PET-MAD-S 1.6 (machine-learned potential) run on tetragonal Ta4GaB [#124] finished: average volume per atom = 15.2 Å³/atom
r2SCAN+U run on monoclinic KPu2O7 [#6] finished: average QTAIM charge of K = 0.90 e, average QTAIM charge of Pu = 2.76 e, average QTAIM charge of O = -0.92 e
r2SCAN+SOC run on brannerite-type ZnV2O6, holes finished: thermopower at 600 K for a doping level of 1e+18 cm⁻³ = 717 uV/K, thermopower at 600 K for a doping level of 1e+19 cm⁻³ = 518 uV/K, thermopower at 600 K for a doping level of 1e+20 cm⁻³ = 322 uV/K, thermopower at 600 K for a doping level of 1e+21 cm⁻³ = 143 uV/K
r2SCAN meta-GGA run on hexagonal CuAuO2 [#194] finished: magnetic moment on the copper atom = 0.90 μ_B, magnetic moment on the gold atom = 0.04 μ_B, magnetic moment on the oxygen atom = 0.36 μ_B
r2SCAN+rVV10 run on trigonal RbKZn2Sb2 [#164], at 300 K finished: phonon frequency at 50% of cumulative κ_lat (grain size 100 nm) = 58 cm⁻¹, phonon frequency at 90% of cumulative κ_lat (grain size 100 nm) = 125 cm⁻¹
r2SCAN meta-GGA run on orthorhombic MnRu3 [#59] finished: net spin moment = 0.00 Bohr magnetons per atom
r2SCAN meta-GGA run on triclinic Ba8Bi4O17 [#1] finished: upper bound on the polarization switching barrier = 36.7 meV atom⁻¹, potential-well depth of the polar phase (upper limit) = 36.7 meV atom⁻¹, upper bound on the theoretical polarization switching field = 23.7 MV/cm, E_nonpolar − E_polar = 36.7 meV atom⁻¹
r2SCAN with HSE06 band edges run on rhombohedral Ca3WO6 [#148], carbon substituting for oxygen (C_O), site 18f at 0.03 0.19 0.4 (remark: further charges may be stable) finished: emission FWHM at 300 K for hole capture in charge state +1 = 0.75 eV